DFT results

CdCN2 (space group R-3m), +3.6% shear strain between [11-20] and [1-100] by HSE06 (remark: without LO-TO splitting) => top optical phonon 2058 cm⁻¹